Simulation summary

Li2CdSiTe4 (I-4) by PBE+D4 -> volume of the conventional unit cell (16 atoms) 477.2 Å³, volume per atom 29.83 Å³
Ca2ZrRh3 (Cmmm) by r2SCAN -> unit cell volume 454.3 Å³, number of atoms in the cell 24
Ca2MnSbO6 (C2/m) by r²SCAN+rVV10 (remark: not the ground state) -> cell volume (20 atoms) 234.0 Å³, volume per atom 11.70 Å³
Sc2InGaO6 (P-3m1) by LDA -> cell volume 118.5 Å³, number of formula units Z 1
Al3PAs2 (Imm2) by PBEsol+D3(BJ) -> unit-cell volume 261.8 Å³, number of formula units Z 2
SrLa4As2Te (I4/mcm) by PBE -> cell volume V (Z = 4) 971.5 Å³
MnNiCo2 (P4mm) by MEAM (force field) -> volume of the unit cell 90.02 Å³, number of atoms in the cell 8
Hf2SnSe6 (P-3m1) by r²SCAN+D3(BJ) -> cell volume V (9 atoms) 230.5 Å³
InP (indium(III) phosphide) by PET-OMat-S+D3(BJ) (machine-learned potential) -> cell volume V (Z = 4) 204.5 Å³
CsRbAl2I8 (R-3) by r²SCAN+rVV10 -> unit cell volume (hexagonal axes) 1634 Å³, number of formula units Z 3, volume per atom 45.40 Å³
Ba2ScTaO6 (Amm2) by SevenNet-0 (machine-learned potential) -> cell volume V (Z = 2) 290.3 Å³
TaBeB (P63/mmc) by r2SCAN -> cell volume V (Z = 2) 59.22 Å³
MgZnGa2 (P4/mmm) by r2SCAN -> conventional cell volume 67.60 Å³, number of atoms in the cell 4
HfTaC2 (P4/mmm) by PBEsol -> volume of the conventional unit cell 46.05 Å³, number of atoms in the cell 4
NbS2 (niobium disulphide) (P-3m1) by PBE+D3(BJ) -> conventional cell volume 54.52 Å³, number of atoms in the cell 3
jeppeite (potassium hexatitanate) by r2SCAN -> conventional cell volume 532.1 Å³, number of formula units Z 2
Al4PAsSb2 (P-4m2) by HSE06 -> unit cell volume 202.4 Å³, number of formula units Z 1
B2 indium(III) antimonide by PBEsol -> conventional cell volume 51.97 Å³, number of atoms in the cell 2
L12 TaCo3 (Pm-3m) by PBE -> unit cell volume (Z = 1) 48.05 Å³, volume per atom 12.01 Å³
Zr6MoWN12 (Cm) by HSE06 -> volume of the conventional unit cell 493.7 Å³, number of formula units Z 2
C-type yttrium(III) oxide by r2SCAN -> unit-cell volume (Z = 16) 1194 Å³, volume per atom 14.93 Å³
AlIn2GaS2Se4 (P1) by AM05 -> conventional cell volume (10 atoms) 265.3 Å³
Hg8Ge (I4/mmm) by vdW-DF3-opt1 -> cell volume V (18 atoms) 426.4 Å³
W2Al (I4/mcm) by TM -> unit cell volume (Z = 4) 182.1 Å³
C15 ScAl2 by BLYP -> conventional cell volume (24 atoms) 447.6 Å³
CaB2O4 (calcium metaborate) (Cccm) by HISS+SOC -> conventional cell volume (Z = 4) 267.1 Å³
CoPd3 (Pmmn) by r2SCAN -> volume of the unit cell 114.5 Å³, number of atoms in the cell 8
Li2CaIr2 (I4/mmm) by r2SCAN -> volume of the conventional unit cell (Z = 2) 176.1 Å³
Pb2LaNbO6 (C2/m) by r2SCAN -> unit-cell volume (20 atoms) 311.3 Å³, volume per atom 15.57 Å³
1T-palladium diselenide by LDA -> unit-cell volume (3 atoms) 56.07 Å³, volume per atom 18.69 Å³
TiIr2Cu (P4/mmm) by r2SCAN -> volume of the unit cell (Z = 1) 54.80 Å³
SrCa7Mn7TiO21 (P1) by r²SCAN+U -> conventional cell volume 445.1 Å³, number of formula units Z 1, volume per atom 12.03 Å³